DFT results

tetragonal ThTiSi (P4/nmm); r2SCAN+rVV10 (remark: the magnetic order is undecided); total spin moment per formula unit: 0.42 μB
monoclinic Ca<sub>2</sub>MgTe<sub>3</sub> (C2/m); r2SCAN+rVV10; net magnetic moment: 0.00 μB per formula unit
monoclinic Mn<sub>2</sub>Fe<sub>2</sub>PdCo (P2/m); vdW-DF-cx (remark: another spin order may be lower); magnetic moment: 13.96 μB/formula unit
Fe5Hg (Cmmm); hybrid DFT (HSE06) (remark: another spin order may be lower); total magnetic moment per formula unit: 14.90 μB
NbMn4Cd (F-43m); DFT (PBEsol) (remark: another spin order may be lower); net magnetic moment: 2.40 μB/formula unit
Co2Cu (I4/mmm); r2SCAN+rVV10 (remark: another spin order may be lower); total magnetic moment: 3.58 μB/formula unit
trigonal LiMnTe<sub>2</sub> (P3m1); DFT (r2SCAN) (remark: the magnetic order is undecided); magnetic moment: 4.1 μB per formula unit
BeB2N2 (P63/mmc); DFT (r2SCAN); net magnetic moment: 0.00 μB/formula unit
L21 Zr<sub>2</sub>TiAl; DFT (r2SCAN); magnetic moment per formula unit: 2.48 μB
NbMn (Pm-3m); DFT (r2SCAN); net magnetic moment: 0.00 μB/formula unit
triclinic La<sub>8</sub>Cu<sub>3</sub>O<sub>16</sub> (P-1); DFT (r2SCAN); net magnetic moment: 0.00 μB per formula unit
monoclinic CoSr<sub>2</sub>I<sub>6</sub> (C2/m); rVV10 (remark: another spin order may be lower); magnetic moment: 3.00 μB/formula unit